Computed values

compound & symmetry & case & functional & remark & result & lab value \\
\hline
SnSrTe$_{2}$ & P4/mmm & - & r2SCAN with spin–orbit coupling & The undoped crystal's own electrons and holes change the coefficient by 10 μV/K or more up to 10¹⁸ per cm³ at 600 K and up to 10¹⁹ at 900 K, and the second set's often at heavier doping and lower temperature too. Those values hang on the gap, and on giving electrons and holes the same relaxation time. r2SCAN usually makes a gap too narrow. HSE06 gives these bands a gap of 0.50 eV & thermopower S (undoped, T = 300 K) 113 μV K⁻¹; thermopower S (undoped, T = 600 K) 77 μV K⁻¹; thermopower S (undoped, T = 900 K) 45 μV K⁻¹ & - \\
Zn$_{8}$Ir$_{4}$Sc & I4/mmm & - & r²SCAN & - & interband ε$_{2}$ at 0.5 eV 66; interband ε$_{2}$ at 0.75 eV 26; interband ε$_{2}$ at 1 eV 17; interband ε$_{2}$ at 1.25 eV 15; interband ε$_{2}$ at 1.5 eV 12; interband ε$_{2}$ at 2 eV 7.2 & - \\
wolframite TaInO$_{4}$ & - & Ta$_\text{i}$ center & HSE06 & further charges may be stable & (+/0) charge transition level above the VBM 4.55 eV; (+/0) charge transition level below the CBM 0.75 eV & - \\
Hg$_{2}$PoTe & P2/m & - & r2SCAN+rVV10 & - & shear modulus of elasticity 9 GPa; modulus of elasticity in tension 25 GPa & - \\
Nb2Rh3Zn & P4/mmm & - & r²SCAN & - & perceptual lightness L* 82; colour parameter a* -1; b* (CIELAB color) 4; CIELAB chroma C* 4 & - \\
TiFr$_{2}$H$_{6}$ & P$\bar{3}$m1 & - & PBEsol & - & Debye temperature from elastic constants 166.5 K & - \\
AlMnRu$_{2}$ & Fm$\bar{3}$m & - & r²SCAN & - & Drude plasma frequency 2.55 eV; rms band velocity at the Fermi level 2.82 ×10⁵ m/s; ρ$_{0}$ × λ 22.8 ×10⁻¹⁶ Ω m² & - \\
C21H14ClFO2 & P-1 & - & r2SCAN+rVV10 & - & energy offset between the first and second valence bands 0.02 eV & - \\
Pb$_{2}$CN$_{2}$Br$_{2}$ & C2/m & - & r2SCAN+rVV10 & - & electron effective mass at 20° from c* 0.49 mₑ; electron effective mass along b 0.54 mₑ; m$_{e}$* at 20° from a 1.0 mₑ & - \\
CdCu$_{2}$SiS$_{2}$Te$_{2}$ & C2 & Sb$_\text{Te}$ center, substitution level 1/8 & BEEF-vdW & - & calculated max. energy gap near E$_{F}$ 0.610 eV; calculated occupied-unoccupied gap 0.000 eV & - \\
alpha-Bi & - & +1.5% [1$\bar{1}$00] uniaxial strain & HSE12s & - & calculated band gap 0.0 eV & unstrained Bi (R-3m): smallest direct gap = 0.01 eV (semimetal, gap at L point, approximate) \\
BiInWSe5 & P-1 & - & r2SCAN+rVV10 & - & mean atomic volume 25 A^3/atom & - \\